Computed values

crystal; space group; system; theory; result
Rb2AgRhH6 (rubidium silver rhodium hydride); P-3m1, #164; -; PET-OMAD-S (machine-learned potential); volume 15.9 Å^3/atom
SrAg2V4O12; P4/nbm; at 300 K; r2SCAN meta-GGA; "frequency at which the normalised accumulated lattice thermal conductivity for 100 nm crystallites reaches 50% 52 cm⁻¹; frequency at which the normalised accumulated lattice thermal conductivity for 100 nm crystallites reaches 90% 250 cm⁻¹"
WTeSe; P-3m1; -; r2SCAN+rVV10; "maximum phonon frequency 298 cm⁻¹; mean phonon frequency 166 cm⁻¹; Debye temperature θD from the average phonon frequency 318 K; largest gap in the phonon spectrum 0 cm⁻¹; vibrational energy at 0 K 30.8 meV atom⁻¹; heat capacity per unit mass at constant volume and 298 K 0.181 J/g·K"
beta-Y2Si2O7; C2/m, #12; -; HSE06 hybrid DFT; theoretical minimum direct band gap 6.610 eV